First-principles data

Cs2ZrSe3 (Cmcm) / r2SCAN+rVV10 / number of electrons in occupied 5p states per Cs atom 6.0 / VBM-referenced center of mass of the occupied Cs 5p partial DOS -8.23 eV / number of electrons in occupied 4d states per Zr atom 2.7 / number of electrons in occupied 4p states per Se atom 4.9 / VBM-referenced center of mass of the occupied Se 4p partial DOS -1.63 eV
monoclinic In5Pt2Y4 (P2/m) / r²SCAN / number of electrons in occupied 4d states per Y atom 2.0 / normalized first moment of the occupied Y 4d projected density of states about EF -2.46 eV / number of electrons in occupied 5d states per Pt atom 9.0 / normalized first moment of the occupied Pt 5d projected density of states about EF -3.60 eV / number of electrons in occupied 5s states per In atom 1.1 / normalized first moment of the occupied In 5s projected density of states about EF -5.60 eV
orthorhombic Ir2Sc2Zn (Immm) / r²SCAN / number of electrons in occupied 3d states per Sc atom 1.8 / normalized first moment of the occupied Sc 3d projected density of states about EF -2.58 eV / number of electrons in occupied 5d states per Ir atom 8.3 / normalized first moment of the occupied Ir 5d projected density of states about EF -2.79 eV / number of electrons in occupied 3d states per Zn atom 9.9 / normalized first moment of the occupied Zn 3d projected density of states about EF -7.27 eV
monoclinic SrCo2(HAsO4)(AsO4)(OH)·H2O (P2_1/c) / r2SCAN+U / number of electrons in occupied 3d states per Co atom 7.2 / VBM-referenced center of mass of the occupied Co 3d partial DOS -2.25 eV / number of electrons in occupied 1s states per H atom 0.3 / VBM-referenced center of mass of the occupied H 1s partial DOS -7.43 eV / number of electrons in occupied 4s states per As atom 0.5 / VBM-referenced center of mass of the occupied As 4s partial DOS -9.30 eV
monoclinic C6H4N8O3 (C2/c) / r2SCAN+rVV10 / number of electrons in occupied 2p states per N atom 3.4 / VBM-referenced center of mass of the occupied N 2p partial DOS -4.52 eV
tetragonal HfInNY2 (P4/mmm) / r²SCAN / number of electrons in occupied 5p states per In atom 2.5 / normalized first moment of the occupied In 5p projected density of states about EF -2.05 eV / number of electrons in occupied 2p states per N atom 4.1 / normalized first moment of the occupied N 2p projected density of states about EF -4.42 eV
triclinic BrO4WY (P-1) / r²SCAN / number of electrons in occupied 4d states per Y atom 1.1 / VBM-referenced center of mass of the occupied Y 4d partial DOS -3.81 eV / number of electrons in occupied 5d states per W atom 3.1 / VBM-referenced center of mass of the occupied W 5d partial DOS -5.20 eV / number of electrons in occupied 2p states per O atom 4.8 / VBM-referenced center of mass of the occupied O 2p partial DOS -3.69 eV
monoclinic LaMg11Pd (C2/m) / r²SCAN / number of electrons in occupied 5d states per La atom 3.2 / normalized first moment of the occupied La 5d projected density of states about EF -1.17 eV / number of electrons in occupied 4f states per La atom 0.1 / normalized first moment of the occupied La 4f projected density of states about EF -0.91 eV / number of electrons in occupied 4d states per Pd atom 9.7 / normalized first moment of the occupied Pd 4d projected density of states about EF -3.04 eV
orthorhombic C8H4N4O2Pb (C222_1) / r2SCAN+rVV10 / number of electrons in occupied 6s states per Pb atom 1.9 / VBM-referenced center of mass of the occupied Pb 6s partial DOS -5.00 eV / number of electrons in occupied 6p states per Pb atom 1.0 / VBM-referenced center of mass of the occupied Pb 6p partial DOS -2.97 eV / number of electrons in occupied 2p states per C atom 2.7 / VBM-referenced center of mass of the occupied C 2p partial DOS -4.64 eV
rhombohedral InMg2Pd4Y (R-3m) / r²SCAN / number of electrons in occupied 5p states per In atom 2.7 / normalized first moment of the occupied In 5p projected density of states about EF -3.07 eV
monoclinic C2H10Cl2N2O (P2_1/c) / r2SCAN+rVV10 / number of electrons in occupied 2p states per N atom 3.5 / VBM-referenced center of mass of the occupied N 2p partial DOS -7.89 eV / number of electrons in occupied 3p states per Cl atom 5.7 / VBM-referenced center of mass of the occupied Cl 3p partial DOS -0.70 eV
orthorhombic AsLa7N5 (Cmcm) / r²SCAN / number of electrons in occupied 5d states per La atom 1.6 / normalized first moment of the occupied La 5d projected density of states about EF -2.50 eV / number of electrons in occupied 4f states per La atom 0.2 / normalized first moment of the occupied La 4f projected density of states about EF -2.41 eV / number of electrons in occupied 4s states per As atom 1.5 / normalized first moment of the occupied As 4s projected density of states about EF -10.55 eV
Ta2Fe3Pt4 (C2/m) / r²SCAN / number of electrons in occupied 5d states per Ta atom 4.0 / normalized first moment of the occupied Ta 5d projected density of states about EF -3.27 eV / number of electrons in occupied 3d states per Fe atom 6.6 / normalized first moment of the occupied Fe 3d projected density of states about EF -3.02 eV / number of electrons in occupied 5d states per Pt atom 8.9 / normalized first moment of the occupied Pt 5d projected density of states about EF -4.30 eV
orthorhombic CuRb2S4V (Fddd) / r2SCAN+rVV10 / number of electrons in occupied 3p states per S atom 4.8 / VBM-referenced center of mass of the occupied S 3p partial DOS -2.53 eV
LaAu3Sn2 (Immm) / r²SCAN / number of electrons in occupied 5d states per La atom 2.2 / normalized first moment of the occupied La 5d projected density of states about EF -2.76 eV / number of electrons in occupied 4f states per La atom 0.2 / normalized first moment of the occupied La 4f projected density of states about EF -2.37 eV / number of electrons in occupied 5d states per Au atom 9.6 / normalized first moment of the occupied Au 5d projected density of states about EF -4.61 eV
trigonal F6GeKTl (P312) / r²SCAN / number of electrons in occupied 4s states per Ge atom 0.5 / VBM-referenced center of mass of the occupied Ge 4s partial DOS -7.09 eV / number of electrons in occupied 4p states per Ge atom 0.7 / VBM-referenced center of mass of the occupied Ge 4p partial DOS -4.35 eV / number of electrons in occupied 2p states per F atom 5.6 / VBM-referenced center of mass of the occupied F 2p partial DOS -2.31 eV